Formula & Symmetry & Theory & Result \\
\hline
ordered Si$_{0.5}$Sn$_{0.5}$ & #160 & DFT-PBE & cell volume (hexagonal axes, 42 atoms) 1167 Å³; volume per atom 27.79 Å³ \\
W$_3$ReO$_{12}$ & #123 & DFT-PBE & cell volume 223.3 Å³; number of atoms in the cell 16 \\
SnSb7 & Pm & r²SCAN+rVV10 & cell volume (8 atoms) 243.8 Å³ \\
rock-salt GaN & Fm-3m & DFT-PBEsol & cell volume (8 atoms) 76.50 Å³ \\